[r2SCAN+U+rVV10] Ni5(TeO3)4Br2 (C2/c, #15): unit cell volume (Z = 4) = 1401 Å³
[r²SCAN] FrCs2I3Cl6 (C2/m): conventional cell volume = 880.9 Å³, number of atoms in the cell = 24, volume per atom = 36.71 Å³
[r²SCAN] FeSi17N24 (Pm, #6): unit cell volume = 441.8 Å³, number of atoms in the cell = 42
[PET-OMat-S (machine-learned potential)] Mo2Ru3Cu2Rh (Amm2): unit cell volume = 220.8 Å³, number of atoms in the cell = 16, volume per atom = 13.80 Å³
[rVV10+U] Ag2CuPS4 (I-42m): volume of the unit cell (16 atoms) = 333.1 Å³
[PET-MAD-S 1.6 (machine-learned potential)] Sn4Hg2SeS2Te3 (Pm, #6): unit-cell volume = 368.5 Å³, number of formula units Z = 1
[r²SCAN] Sr2CaPt4Ge3 (P-4m2, #115): unit cell volume (10 atoms) = 209.4 Å³
[PBE+D3(BJ)] NbMoWS6 (P1, #1): conventional cell volume = 157.0 Å³, number of formula units Z = 1
[HSE12s] RhPt2Zn (P4/mmm, #123): cell volume V = 57.07 Å³, number of atoms in the cell = 4
[HSE06+D3(BJ)] PoTeCl2 (C2/m, #12): unit-cell volume (Z = 4) = 447.4 Å³
[SCAN+rVV10] NdTeCl (P4/nmm, #129): cell volume (Z = 2) = 161.4 Å³, volume per atom = 26.90 Å³
[PET-OMAD-S (machine-learned potential)] ordered Ba0.5Ca0.5Mg2As2 (Cmmm, #65): volume of the unit cell = 478.6 Å³, number of atoms in the cell = 20
[optB86b-vdW] W2As4Te3Se (R3m, #160): unit-cell volume (hexagonal axes) = 1478 Å³, number of formula units Z = 6, volume per atom = 24.63 Å³
[PET-MAD-S 1.6 (machine-learned potential)] YAlWS6 (P312, #149): volume of the conventional unit cell = 193.5 Å³, number of formula units Z = 1
[PET-OMat-S (machine-learned potential)] MnFe2Ni (P-6m2, #187): unit-cell volume (Z = 1) = 42.04 Å³
[r2SCAN+rVV10] potassium bismuth disulfide (Fd-3m, #227): unit-cell volume (Z = 16) = 1697 Å³
[r2SCANh] Zn20Al19As18P3S20 (Cm): volume of the unit cell (Z = 2) = 3381 Å³, volume per atom = 21.13 Å³
[PBE] CoCuAl2 (P4/mmm, #123): cell volume = 49.85 Å³, number of atoms in the cell = 4, volume per atom = 12.46 Å³
[r2SCAN+SOC] NaAlSnS4 (I-4): cell volume = 362.2 Å³, number of atoms in the cell = 14
[r2SCANh] 6H-perovskite Ba3ZnSb2O9: volume of the conventional unit cell (30 atoms) = 428.7 Å³
[revTPSS] WC-type molybdenum monophosphide: unit cell volume (Z = 1) = 28.46 Å³, volume per atom = 14.23 Å³
[r²SCAN] PtCdPb (Pnma, #62): unit cell volume (12 atoms) = 267.0 Å³, volume per atom = 22.25 Å³
[r2SCAN+rVV10] Sr2NbMoO6 (P4/mbm, #127): volume of the unit cell = 256.0 Å³, number of formula units Z = 2, volume per atom = 12.80 Å³
[r²SCAN] CuInSiS4 (I-4, #82): cell volume (Z = 2) = 305.1 Å³
[PBEsol] Ti8PdAuZn2 (I4/mmm, #139): cell volume = 380.9 Å³, number of atoms in the cell = 24
[PBEsol] Heusler Ni2MnSn (Fm-3m, #225): unit cell volume (Z = 4) = 211.9 Å³
[r²SCAN] titanium monoboride (Pnma, #62): conventional cell volume = 84.72 Å³, number of atoms in the cell = 8
[r2SCAN+rVV10] Ca11Bi10 (I4/mmm, #139): cell volume = 2639 Å³, number of atoms in the cell = 84
[PBEsol] Hf2ZnN (Cmcm, #63): unit cell volume (Z = 4) = 234.9 Å³
[r2SCAN+rVV10] Cd3Sn2TeI4Br4 (P-3m1, #164): cell volume V = 463.3 Å³, number of atoms in the cell = 14, volume per atom = 33.09 Å³
[r²SCAN] SrAuAl2 (Cmcm, #63): volume of the conventional unit cell (32 atoms) = 723.2 Å³
[rev-vdW-DF2] InSc3O6 (Pm, #6): unit cell volume (10 atoms) = 126.8 Å³